Crystal & Symmetry & Case & Method & Remark & Result \\
\hline
Ti$_{0.52}$Cu$_{0.3}$Ir$_{0.13}$Co$_{0.05}$ glass & - & - & r2SCAN meta-GGA & a learned potential made the glass; some cells are partly ordered & harmonic heat capacity (500 K) 0.339 J/(g K); harmonic heat capacity (600 K) 0.341 J/(g K) \\
ordered Ba$_{1.5}$Sr$_{0.5}$ZnWO$_6$ & R3m, No. 160 & evaluated at temperature T = 300 K & r2SCAN meta-GGA & - & isochoric heat capacity 2.56 MJ/(m³ K); cubic forces at classical thermal displacements percent of harmonic 16 \\
Zr$_{0.5}$Hf$_{0.3}$La$_{0.2}$O$_{1.9}$ glass & - & - & r²SCAN+rVV10 & a learned potential made the glass; this method failed its lab check; its conductivities tend to be low & Allen-Feldman thermal conductivity at 300 K 0.871 W/(m K); thermal diffusivity at 300 K 0.357 mm²/s \\
Ba$_2$VN$_3$ & Cmce, No. 64 & Ni-for-vanadium substitution, Δμ at the growth limit of lowest defect ΔH$_f$ & r²SCAN with HSE06 band edges & - & formation energy with Fermi level in mid gap 1.82 eV \\